Calculated properties

- Sr2CoZnO2Te2 [P3m1, #156]: MACE-MPA-0 (machine-learned potential) cell volume V 188.2 Å³, number of formula units Z 1